Calculated properties

CaV4O10 in Pmm2 | r²SCAN+U and HSE06 (remark: signs depend on the cell's orientation) | d15: 1.6 pC/N | d24: -7.7 pC/N | d31: 0.6 pC/N | d32: -1.1 pC/N | d33: 3.0 pC/N
LaCoNi2 in R-3m, #166 | r2SCAN meta-GGA | 11 component of the elastic stiffness tensor in Voigt notation: 182 GPa | 12 component of the elastic stiffness tensor in Voigt notation: 66.6 GPa | 13 component of the elastic stiffness tensor in Voigt notation: 60.7 GPa | 33 component of the elastic stiffness tensor in Voigt notation: 146 GPa | 44 component of the elastic stiffness tensor in Voigt notation: 8.9 GPa | 14 component of the elastic stiffness tensor in Voigt notation: 6.7 GPa
Sr6Ag2Al in Fmmm, #69 | r2SCAN meta-GGA | bare conduction-electron plasma energy Ep: 2.54 eV | lowest of the three principal unscreened plasma energies: 1.97 eV | position of the lowest plasmon resonance: 7.44 eV | Q_LSP (−ε′/ε″) at 633 nm: 1.2 | total solar absorptance of an opaque surface: 36 % | T_lum (film thickness 10 nm): 58 %
Ir4CuNi3 in Fmm2, #42 | r2SCAN meta-GGA | volume per atom: 12.7 Å³ per atom
Nb5Ru6Pd (001) surface in Immm, #71, 6.4 Å thin film | r2SCAN meta-GGA | E_surf: 2.71 J m-2
K2CdCl4 in C2/m, #12 | DFT-LDA (remark: doubtful: it includes the strain energy of another functional's geometry) | ΔEf: -1.77 eV/atom
anti-K2NiF4-type K4OBr2 | r²SCAN+rVV10 | energy above the convex hull: 2 meV per atom | cohesion energy: 3.01 eV/atom | ρ: 2.60 g/cm3
tristrontium diarsenide in Pnma, #62 | r²SCAN+rVV10 and r²SCAN | αe: 0.850 | e⁻ polaron binding energy: 18 meV | polaron effective mass m*p (electron): 0.25 mₑ | valence-band Fröhlich constant: 1.70 | polaron binding energy for holes: 37 meV | polaron mass for holes: 1.2 mₑ